Calculated properties

r2SCAN predicts that Cu3Sn with Ni on 6 of 30 Cu sites and Al on 2 of 10 Sn sites has a volume change vs. the unreacted elements of -9.67 %, an enthalpy of formation of -0.0771 eV/atom and an energy relative to the lowest-energy decomposition products of 0.056 eV/atom.
r2SCAN predicts that Ca₂FeN₂ (C2/m, #12) has a molar heat capacity at constant volume at 50 K of 13.0 J/(mol K), a molar heat capacity at constant volume at 100 K of 44.5 J/(mol K), a molar heat capacity at constant volume at 200 K of 84.5 J/(mol K), a molar heat capacity at constant volume at 298 K of 102.0 J/(mol K), a molar heat capacity at constant volume at 600 K of 118.0 J/(mol K) and a molar heat capacity at constant volume at 1000 K of 122.0 J/(mol K).
PBEsol+DMFT at 600 K with a fixed double counting gives Ni3RhSi4 (Pm) a minimum of the magnetic-ion character at the VBM and at the CBM (DMFT, 0 if gapless or if the gap is set by a wide band) of 0.00 % and an electronic heat capacity coefficient by DMFT of 4.8 mJ/(mol K²).
r2SCAN predicts that Ta₃Rh₄Pd (Pmma, #51) has an E above hull of 77 meV atom⁻¹, a cohesive energy E_c of 6.71 eV/atom, a N(E_F) of 0.69 per eV per atom, a bare electronic specific heat coefficient γ of 12.96 mJ/(mol K²), a volumetric mass density of 14.5 g/cc and an E_form (SOC) of -0.498 eV/atom.
r2SCAN gives BaMg₃Zn₂ (C2/m, #12) an E above hull of 17 meV atom⁻¹, a cohesive energy E_c of 1.82 eV/atom, a N(E_F) of 0.61 per eV per atom, a bare electronic specific heat coefficient γ of 8.58 mJ/(mol K²) and a volumetric mass density of 3.67 g/cc.
r2SCAN predicts that AcTiAsO₂ (Cmcm, #63) has an E above hull of 0.0 meV atom⁻¹, a cohesive energy E_c of 6.13 eV/atom, a N(E_F) of 0.011 per eV per atom, a bare electronic specific heat coefficient γ of 0.15 mJ/(mol K²), a volumetric mass density of 7.48 g/cc and an E_form (SOC) of -2.774 eV/atom.
r2SCAN predicts that delta-TaON has a vibrational entropy at 50 K of 4.2 J/(mol K), a vibrational entropy at 100 K of 15.6 J/(mol K), a vibrational entropy at 200 K of 39.3 J/(mol K), a vibrational entropy at 298 K of 59.1 J/(mol K), a vibrational entropy at 600 K of 102.6 J/(mol K) and a vibrational entropy at 1000 K of 138.6 J/(mol K).
r2SCAN gives LaMoPO (P4/nmm) an E above hull of 20 meV atom⁻¹, a cohesive energy E_c of 6.00 eV/atom, a N(E_F) of 0.31 per eV per atom, a bare electronic specific heat coefficient γ of 2.92 mJ/(mol K²) and a volumetric mass density of 6.49 g/cc.
PBEsol+DMFT predicts that Ca₂CrO₄ (I4/mmm, #139) has an electronic specific heat coefficient of 38.535 mJ/(mol K²).
r2SCAN predicts that La₂Cr₂Ge₂N (C2/m, #12) has an E above hull of 6 meV atom⁻¹, a cohesive energy E_c of 4.73 eV/atom, a N(E_F) of 0.26 per eV per atom, a bare electronic specific heat coefficient γ of 4.20 mJ/(mol K²) and a volumetric mass density of 6.66 g/cc.
PBEsol+DMFT predicts that PdCu₂ (Fd3̄m, #227) has an electronic specific heat coefficient of 2.175 mJ/(mol K²).
PBEsol+DMFT gives V₆Pb₂O (P3̄m1, #164) an electronic specific heat coefficient of 17.964 mJ/(mol K²).